Simulation summary

- KTlSe$_3$ (Cmc2$_1$): r2SCAN+rVV10 shifted to the HSE06 gap long-wavelength refractive index 3.01, electronic contribution to the dielectric constant 9.05, real refractive index (589 nm) 3.45, long-wavelength birefringence 0.703, birefringence Δn at 589 nm 1.070, direct absorption edge (α = 1 μm⁻¹) 1.06 eV
- C$_{17}$H$_{15}$ClO (P$\bar{1}$): r2SCAN+rVV10 shifted to the HSE06 gap long-wavelength refractive index 1.89, electronic contribution to the dielectric constant 3.59, real refractive index (589 nm) 2.02, long-wavelength birefringence 0.613, birefringence Δn at 589 nm 0.825, direct absorption edge (α = 1 μm⁻¹) 3.07 eV
- Ag$_2$TeS$_3$ (Cmc2$_1$): r2SCAN+rVV10 shifted to the HSE06 gap long-wavelength refractive index 2.64, electronic contribution to the dielectric constant 6.97, real refractive index (589 nm) 2.95, long-wavelength birefringence 0.246, birefringence Δn at 589 nm 0.364, direct absorption edge (α = 1 μm⁻¹) 2.65 eV
- LaCuSeS (P2$_1$/c): r2SCAN shifted to the HSE06 gap long-wavelength refractive index 2.90, electronic contribution to the dielectric constant 8.43, real refractive index (589 nm) 3.28, long-wavelength birefringence 0.118, birefringence Δn at 589 nm 0.209, direct absorption edge (α = 1 μm⁻¹) 1.70 eV
- Li4Pt3O8 (R-3m): r2SCAN shifted to the HSE06 gap long-wavelength refractive index 2.21, electronic contribution to the dielectric constant 4.89, real refractive index (589 nm) 2.29, long-wavelength birefringence 0.216, birefringence Δn at 589 nm 0.237, Abbe number 21
- KGe$_2$N$_3$ (Cmc2$_1$): r2SCAN shifted to the HSE06 gap long-wavelength refractive index 2.12, electronic contribution to the dielectric constant 4.48, real refractive index (589 nm) 2.17, long-wavelength birefringence 0.086, birefringence Δn at 589 nm 0.098, Abbe number 27
- triclinic TbMoO4Br (P-1, #2): r2SCAN shifted to the HSE06 gap long-wavelength refractive index 2.02, electronic contribution to the dielectric constant 4.09, real refractive index (589 nm) 2.08, long-wavelength birefringence 0.144, birefringence Δn at 589 nm 0.159, Abbe number 24
- BaSrMnSe3 (Pnma): r2SCAN+rVV10 shifted to the HSE06 gap long-wavelength refractive index 2.33, electronic contribution to the dielectric constant 5.42, real refractive index (589 nm) 2.47, long-wavelength birefringence 0.003, birefringence Δn at 589 nm 0.008, direct absorption edge (α = 1 μm⁻¹) 3.04 eV
- CsK2Sn2Cl7 (Imm2): r2SCAN+rVV10 shifted to the HSE06 gap long-wavelength refractive index 1.89, electronic contribution to the dielectric constant 3.58, real refractive index (589 nm) 2.01, long-wavelength birefringence 0.170, birefringence Δn at 589 nm 0.283, Abbe number 7.7
- Y$_3$VO$_6$ (Cmc2$_1$): r2SCAN+U shifted to the HSE06 gap long-wavelength refractive index 1.98, electronic contribution to the dielectric constant 3.93, real refractive index (589 nm) 2.02, long-wavelength birefringence 0.063, birefringence Δn at 589 nm 0.072, Abbe number 31
- cesium peroxide (Cs$_2$O$_2$) (Immm): r2SCAN+rVV10 shifted to the HSE06 gap long-wavelength refractive index 1.75, electronic contribution to the dielectric constant 3.05, real refractive index (589 nm) 1.78, long-wavelength birefringence 0.079, birefringence Δn at 589 nm 0.083, Abbe number 27
- C$_{32}$H$_{36}$N$_2$O$_4$S$_2$ (P$\bar{1}$): r2SCAN+rVV10 shifted to the HSE06 gap long-wavelength refractive index 1.85, electronic contribution to the dielectric constant 3.43, real refractive index (589 nm) 2.00, long-wavelength birefringence 0.526, birefringence Δn at 589 nm 0.835, direct absorption edge (α = 1 μm⁻¹) 2.87 eV
- MnV$_2$Br$_6$ (C2/m): r2SCAN+U+rVV10 shifted to the HSE06 gap long-wavelength refractive index 1.97, electronic contribution to the dielectric constant 3.90, real refractive index (589 nm) 2.02, long-wavelength birefringence 0.064, birefringence Δn at 589 nm 0.074, Abbe number 28
- HgPdBr$_6$ (C2/m): r2SCAN+rVV10 shifted to the HSE06 gap long-wavelength refractive index 3.00, electronic contribution to the dielectric constant 8.99, real refractive index (589 nm) 3.07, long-wavelength birefringence 0.349, birefringence Δn at 589 nm 2.067, direct absorption edge (α = 1 μm⁻¹) 1.48 eV
- orthorhombic Pr$_2$NiO$_4$ (Cmce): r2SCAN+U shifted to the HSE06 gap long-wavelength refractive index 2.13, electronic contribution to the dielectric constant 4.52, real refractive index (589 nm) 2.18, long-wavelength birefringence 0.098, birefringence Δn at 589 nm 0.103, Abbe number 32
- C$_{12}$H$_{19}$BiN$_2$O$_4$S (Pc): r2SCAN shifted to the HSE06 gap+SOC long-wavelength refractive index 1.69, electronic contribution to the dielectric constant 2.86, real refractive index (589 nm) 1.73, long-wavelength birefringence 0.101, birefringence Δn at 589 nm 0.116, Abbe number 28
- Rb$_4$SnS$_4$ (P$\bar{4}$3n): r2SCAN+rVV10 shifted to the HSE06 gap long-wavelength refractive index 1.88, electronic contribution to the dielectric constant 3.54, real refractive index (589 nm) 1.95, Abbe number 19, direct absorption edge (α = 1 μm⁻¹) 3.84 eV, calculated blueshift of the absorption onset from the bandgap 0.17 eV
- NaSr3Be3(BO3)3F4 (R3m): r2SCAN shifted to the HSE06 gap long-wavelength refractive index 1.56, electronic contribution to the dielectric constant 2.45, real refractive index (589 nm) 1.57, long-wavelength birefringence 0.040, birefringence Δn at 589 nm 0.042, Abbe number 81
- anti-Ruddlesden–Popper Ca$_4$Bi$_2$O: r2SCAN shifted to the HSE06 gap+SOC long-wavelength refractive index 2.97, electronic contribution to the dielectric constant 8.80, real refractive index (589 nm) 3.45, long-wavelength birefringence 0.146, birefringence Δn at 589 nm 0.150, direct absorption edge (α = 1 μm⁻¹) 1.25 eV
- Cs$_2$Li$_2$P$_2$S$_6$ (C2/m): r2SCAN+rVV10 shifted to the HSE06 gap long-wavelength refractive index 1.99, electronic contribution to the dielectric constant 3.98, real refractive index (589 nm) 2.06, long-wavelength birefringence 0.101, birefringence Δn at 589 nm 0.109, Abbe number 21
- Rb$_2$YGaCl$_6$ (R$\bar{3}$): r2SCAN+rVV10 shifted to the HSE06 gap long-wavelength refractive index 1.76, electronic contribution to the dielectric constant 3.09, real refractive index (589 nm) 1.80, long-wavelength birefringence 0.028, birefringence Δn at 589 nm 0.029, Abbe number 26
- BaSr$_2$GaO$_4$F (I4/mcm): r2SCAN shifted to the HSE06 gap long-wavelength refractive index 1.82, electronic contribution to the dielectric constant 3.30, real refractive index (589 nm) 1.84, long-wavelength birefringence 0.005, birefringence Δn at 589 nm 0.005, Abbe number 48
- Ba$_2$Ni(PO$_4$)$_2$ (P2$_1$/c): r2SCAN+U shifted to the HSE06 gap long-wavelength refractive index 1.68, electronic contribution to the dielectric constant 2.84, real refractive index (589 nm) 1.70, long-wavelength birefringence 0.010, birefringence Δn at 589 nm 0.011, Abbe number 64
- Li$_2$LaNpO$_6$ (R$\bar{3}$): r2SCAN shifted to the HSE06 gap+SOC long-wavelength refractive index 2.05, electronic contribution to the dielectric constant 4.21, real refractive index (589 nm) 2.13, long-wavelength birefringence 0.003, birefringence Δn at 589 nm 0.018, Abbe number 14